First-principles data

DFT (r2SCAN) predicts that K3AlGe2Ta4O17 in C2/m has a shear modulus of 137 GPa and a Young's modulus of 337 GPa. r2SCAN+rVV10 with HSE06 band edges predicts that ZnCdTe2 in P-4m2 has a p type limit above valence band of -0.45 eV and a n type limit below conduction band of 0.07 eV. r2SCAN+SOC predicts that Cu2HgGeSe3S in Cm (remark: The undoped crystal's own electrons and holes change the coefficient by 10 μV/K or more up to 10¹⁹ per cm³ at 300 K, up to 10²⁰ at 600 K and up to 10²⁰ at 900 K, and the second set's often at heavier doping and lower temperature too. Those values, of which some even have their sign reversed, hang on the gap, and on giving electrons and holes the same relaxation time. r2SCAN usually makes a gap too narrow. HSE06 gives these bands a gap of 0.58 eV) has a undoped conductivity over relaxation time (300 K) of 0.42 ×10¹⁸ per Ω m s, a undoped conductivity over relaxation time (600 K) of 1.5 ×10¹⁸ per Ω m s and a undoped conductivity over relaxation time (900 K) of 3.3 ×10¹⁸ per Ω m s. DFT (LDA) predicts that CaSbNO2 in I4/mcm has a formation energy of -1.7 eV per atom. DFT (r2SCAN) gives Ga2Zn5Ca in Immm a reflectance (450 nm) of 64 %, a reflectance (550 nm) of 55 %, a reflectance (633 nm) of 59 % and a reflectance (650 nm) of 60 %. DFT (r2SCAN) predicts that RuSnSr4O8 in P4/mmm has a states at Fermi level with spin-orbit coupling of 0.17 per eV per atom. DFT (r2SCAN) predicts that AgPd3Sc4 in P4/mmm has a states at the Fermi level of 0.66 per eV per atom. r2SCAN with HSE06 band edges gives BaGaSnH in P3m1 a p type limit above valence band of 0.15 eV and a n type limit below conduction band of 0.04 eV. DFT-PBEsol gives PbHgCa2 in Fm-3m (remark: without LO-TO splitting) a highest zone-center phonon of 165 cm⁻¹. DFT (LDA) predicts that C17H15NO4 in P1 (remark: doubtful: it includes the strain energy of another functional's geometry) has a formation energy of -0.2 eV per atom. HSE06+SOC predicts that hole transport in InScCu2O4 in P-3m1 has a Seebeck coefficient at 300 K (doping 1e+18 per cm³) of 776 μV/K, a Seebeck coefficient at 300 K (doping 1e+19 per cm³) of 577 μV/K, a Seebeck coefficient at 300 K (doping 1e+20 per cm³) of 379 μV/K and a Seebeck coefficient at 300 K (doping 1e+21 per cm³) of 184 μV/K. DFT (r2SCAN) gives GaNi3Ta2 in P63/mmc a field gradient Vzz (Ta) of -4.46 ×10²¹ V/m², a field gradient's asymmetry (Ta) of 0.00, a quadrupole coupling size (Ta) of 342 MHz, a highest NQR line (Ta) of 73.2 MHz, a field gradient Vzz (Ni) of -1.15 ×10²¹ V/m² and a field gradient's asymmetry (Ni) of 0.64. r2SCAN shifted to the HSE06 gap gives RhPSe in P21/c a theoretical onset above band gap of 0.62 eV, an onset of direct absorption at 10 per μm of 1.88 eV, a direct absorption at 589 nm of 26 per μm and an efficiency of an ideal solar cell 0.5 μm thick by direct absorption of 15.7 %. SevenNet-0 (machine-learned potential) gives TaRuNiPt in Pmmm a formation energy of -0.4 eV per atom. a study of an altermagnet's splitting in HSE06 (with r2SCAN+U's k-mesh correction) predicts that rutile-type MnF2 (remark: from a coarse k-mesh) has a mean altermagnetic splitting in HSE06 of 0.058 eV. DFT (r2SCAN) gives RhSrO2 in Cmcm a colour CIELAB (L*) of 58, a colour CIELAB (a*) of 6, a colour CIELAB (b*) of 21 and a colour CIELAB (C*) of 22. hybrid DFT (HSE06) gives Ge3Si2O25P6 in P-31c a theoretical least direct gap of 6.62 eV and a theoretical band gap with spin-orbit coupling of 6.62 eV. Boltzmann equation in r2SCAN+U predicts that franklinite (Fe2ZnO4) has a share of the lattice thermal conductivity that is tunnelling between modes at 300 K by the Boltzmann equation in r2SCAN+U of 2.97 % and a mean width of the phonons, as a share of their frequency, at 300 K by the Boltzmann equation in r2SCAN+U of 1.86 %. r2SCAN+rVV10 with HSE06 band edges gives F at the S position in 1T-PtS2 (Δμ at the growth limit of lowest defect ΔHf) a formation energy with Fermi level at valence band top (charge +1) of 0.69 eV, a formation energy with Fermi level at valence band top (charge 0) of 1.15 eV and a formation energy with Fermi level at valence band top (charge -1) of 2.00 eV. DFT (r2SCAN) gives AuNa2 in I4/mcm a shear modulus of 12.1 GPa, a Young's modulus of 31.5 GPa, a Poisson ratio of 0.30, a density of 5.40 g/cm³, a hydrostatic bulk modulus of 26.2 GPa and a universal anisotropy index of 0.75. DFT (r2SCAN) predicts that Y2RuInC in P4/mmm has an elastic constant (C11) of 199 GPa, an elastic constant (C12) of 26.8 GPa, an elastic constant (C13) of 72.2 GPa, an elastic constant (C33) of 328 GPa, an elastic constant (C44) of 56.2 GPa and an elastic constant (C66) of 25.9 GPa. hybrid DFT (HSE06) predicts that Ba4N4ClF in C2 (remark: doubtful: it includes the strain energy of another functional's geometry) has a formation energy of -1.4 eV per atom. DFT (r2SCAN) predicts that Al2GaMn in I4/mmm has a volume of 15 Å³ per atom. DFT (r2SCAN) predicts that Mg3Al in Imm2 has an interband ε2 (3 eV) of 3.8 and an interband ε2 (5 eV) of 0.75. PET-OMAD-S+D3(BJ) (machine-learned potential) predicts that HfSiC2 in P3m1 has an elastic constant C44 of 40.71 GPa, a Poisson's ratio (Hill average) of 0.352, a longitudinal speed of sound in a polycrystal of 5.829 km/s, a transverse speed of sound in a polycrystal of 2.785 km/s and an elastic Debye temperature of 398.9 K. DFT-PBEsol predicts that PbSn2SiO8 in Cmm2 (remark: without LO-TO splitting) has a highest zone-center phonon of 751 cm⁻¹. DFT-PBEsol gives GaNbF6 in R-3 a volume of 22 Å³ per atom. DFT (r2SCAN) predicts that Cu4Zr2YSi4 in Immm has a shear modulus of 82.5 GPa, a Young's modulus of 207 GPa, a Poisson ratio of 0.25, a density of 6.23 g/cm³, a hydrostatic bulk modulus of 140 GPa and a universal anisotropy index of 0.43. r2SCAN with HSE06 band edges predicts that S at the O position in Al2O3 in Pna21 (Wyckoff site 4a, x = 0.02, y = 0.82, z = 0.13) (remark: further charges may be stable) has an emission width at 300 K (electron capture at charge +1) of 0.81 eV. r2SCAN+U predicts that MgVSi2O6 in C2/c has a Curie Weiss temperature of -2.3 K. r2SCAN+rVV10 predicts that C24H26Cl14N4Si in C2/m has a nearest neighbours (H–C) of 1.08 Å, a nearest neighbours (N–C) of 1.34 Å, a nearest neighbours (H–Si) of 1.48 Å, a nearest neighbours (C–Cl) of 1.77 Å and a nearest neighbours (H–Cl) of 2.22 Å. r2SCAN+rVV10 gives La4PSe3 in Cmmm a colour CIELAB (L*) of 43, a colour CIELAB (a*) of -4, a colour CIELAB (b*) of -16 and a colour CIELAB (C*) of 17.